With PBEsol, we obtain for Cr2ZrS4 (C2/m) (spins alternating (001) planes) a maximum local spin moment of 2.375 μ_B and a total energy with respect to the ferromagnetically initialized calculation of -27.15 meV per Cr atom.
With HSE12s, we obtain for Fe1 Ga2 Te4 (P-42m) (remark: not the ground state) a maximum local spin moment of 3.625 μ_B.
Calculations on Au1 Mn3 N1 (P-4m2) ((110) in-plane biaxial strain of +3%) with HSE06 yield a maximum local spin moment of 4.131 μ_B.
With PBEsol+D3, we obtain for Al19 As4 Ge1 In4 Sb20 (P3m1) (remark: doubtful: the moment doesn't fit the electron count, so bands are partly filled on this k-mesh) a maximum local spin moment of 0.101 μ_B.
With sX-LDA, we obtain for Ag2 Co1 I4 (P-42m) (uud spin arrangement) a maximum local spin moment of 2.818 μ_B and an energy referenced to the solution from a parallel initial spin alignment of -0.184 meV per Co atom.
Calculations on the (11-20) surface plane of Cl6 K1 Li1 Mn1 (P312) (9.3 Å thick film) with r²SCAN+rVV10 yield a maximum local spin moment of 3.000 μ_B.
With r2SCAN, we obtain for quadruple perovskite EuCu$_{3}$Mn$_{4}$O$_{12}$ (remark: not the ground state) a maximum local spin moment of 6.293 μ_B.
Calculations on VMo3S7Se (P3m1) (on the lattice of VSn3S7Se) with HSE06 yield a maximum local spin moment of 2.069 μ_B.
With PBEsol+D3(BJ), we obtain for a neutral aluminum monovacancy (site 5 of 8) in Al8 As3 P1 Sb4 (Pm) (cell size N$_{atoms}$ = 32) a maximum local spin moment of 0.248 μ_B.
Calculations on Cu1 Mn1 Rb1 Te2 (I-4m2) (uniaxially strained by -2.4% along [001]) with HSE12s yield a maximum local spin moment of 4.540 μ_B.
With r²SCAN+SOC, we obtain for Fe3 Li1 Na2 O6 (C2/m) a maximum local spin moment of 4.118 μ_B and a highest atom-resolved orbital moment m$_{L}$ in absolute value of 0.014 μ_B.
Calculations on Cs2SrMnI5Br (I4mm) with r²SCAN+rVV10 yield a maximum local spin moment of 4.561 μ_B.
With DSH, we obtain for Cr1 Na1 Se2 (P-3m1) a maximum local spin moment of 3.185 μ_B. In experiments on Cr1 Na1 Se2 (R-3m), the ordered moment is 2.36 μB (for Cr, powder neutron diffraction).
Calculations on a nanosheet of Cl1 Fe1 O4 W1 (P4/nmm) (number of layers: 1) with r²SCAN+rVV10 (remark: not the ground state) yield a maximum local spin moment of 3.952 μ_B.
Calculations on the (100) surface plane of Co1 Na3 O2 (P4$_{2}$/mnm) (4.6 Å thick film) with r2SCAN yield a maximum local spin moment of 1.737 μ_B.
Calculations on Cs2 F5 Ni1 (P4/mmm) with LDA yield a maximum local spin moment of 0.501 μ_B.